Computed values

* Sc2GeS (R-3m, no. 166): DFT-LDA lowest optical phonon at the zone centre (negative if imaginary) 199.0 cm⁻¹
* Al2Sn(BO3)2F2 (I41/amd), interstitial H, in the growth that favours it most: r²SCAN with HSE06 band edges formation energy with Fermi level at valence band top (charge +1) -0.69 eV, formation energy with Fermi level at valence band top (charge 0) 2.49 eV, formation energy with Fermi level at valence band top (charge -1) 5.24 eV
* Pnma ScAlO3(001) on Ia-3 Y2O3(110): r²SCAN+rVV10 with HSE06 band edges valence offset (film less substrate) 0.128 eV, conduction offset (film less substrate) 0.985 eV
* Ca2CrVO7 (Cm, no. 8): r²SCAN+U bulk modulus 80 GPa